At the r2SCAN level, orthorhombic Sr2Pt4Zn5 in No. 69 shows an Im ε_inter at ħω = 3 eV of 7.7 and an Im ε_inter at ħω = 5 eV of 5.1.

According to r2SCAN, orthorhombic Ag2Te3 in No. 43 (+3.6% shear, axes [001] and [100]) has a mean nearest-neighbour distance of 2.760 Å, a shortest Te–X distance (X in the first shell) of 2.726 Å and a maximum distance from Te to its first-shell neighbors of 3.277 Å.

At the r2SCAN+U level, BaLa2TiO5 in Immm shows a stiffness matrix element C44 of 42.7 GPa, a stiffness matrix element C55 of 35.9 GPa and a stiffness matrix element C66 of 52.9 GPa.

At the r2SCAN level, NaRaIrH6 in F-43m shows a highest NQR transition frequency for H of 0.064 MHz.

According to r2SCAN, tetragonal ZrTi3Au4 in No. 99 has an orbital-resolved DOS at EF for Zr 4d (eV⁻¹ per Zr atom) of 0.46, an orbital-resolved DOS at EF for Ti 3d (eV⁻¹ per Ti atom) of 0.75 and an orbital-resolved DOS at EF for Au 5d (eV⁻¹ per Au atom) of 0.050.

At the r2SCAN level, FeAlB in Pmma shows a magnetization of 0.26 T and a spin polarisation P(EF) of -21 %.

At the r2SCAN+rVV10 level, monoclinic BaSeS3 in No. 11 shows a hole effective mass along b of 0.41 mₑ, an effective mass of holes normal to the (100) plane of 0.86 mₑ and a c-axis hole effective mass of 9.9 mₑ.

According to r2SCAN, orthorhombic YIr2Si4 in No. 62 has an electric field gradient Vzz at Y of 4.51 ×10²¹ V/m² and a ηQ(Y) of 0.06.

At the r2SCAN+rVV10 with HSE06 band edges level, a fluorine-on-selenium substitution in orthorhombic CsYCdSe3 in No. 63 (Wyck. 8f, x/a = 0, y/b = 0.38, z/c = 0.54) (remark: further charges may be stable) shows a luminescence band width at 300 K for capture of a hole by the defect with charge -1 of 0.49 eV.

At the r2SCAN level, the (114) facet of tetragonal BiMg4Ga7Sn4N16 in No. 82 shows a surface energy σ of 1.53 J/m².

At the r2SCAN level, orthorhombic HfPd3In2 in No. 65 shows a hyperbolic bandwidth of 0.00 eV and an average interband ε₂ between 800 and 2500 nm of 37.

At the r2SCAN level, a neutral vacancy on the silicon sublattice in orthorhombic Ti5Si4 in No. 62 (Wyckoff position 4c at (0.04, 0.25, 0.39), Si-rich limit) shows an unrelaxed E_form of 3.42 eV and a change in net magnetic moment of 0.0 μ_B.

According to r2SCAN, a neutral vacancy on the gallium sublattice (5-fold site) in orthorhombic La2Pt4Ga3Si in No. 21 (30-atom cell, chemical potentials of the pure elements) has a formation enthalpy of 2.14 eV.

At the r2SCAN level, PdAuZn5 in P4/mmm shows an unscreened intraband plasma energy of 7.96 eV, a minimum principal-axis bare plasma energy ħω_p,min of 6.66 eV, a lowest plasmon frequency of 11.71 eV, a −ε′/ε″ (633 nm) of 1.4, a total solar absorptance of an opaque surface of 19 % and a visible light transmittance of a 10 nm film of 31 %.

At the TASK level, trigonal Ga3Se2S in No. 156 (+1.5% (0001) biaxial strain) shows a hole effective mass (harmonic mean over directions) of 0.540 mₑ.

According to r2SCAN, CaFe2I8 in C2/m has an incompressibility of 5 GPa.